Li4CuNI2 [Immm] / MS0 / unit-cell volume (Z = 2): 313.8 Å³
monoclinic HfTeSe4 [P2/m] / r2SCAN+rVV10 / cell volume V (6 atoms): 160.7 Å³ / volume per atom: 26.78 Å³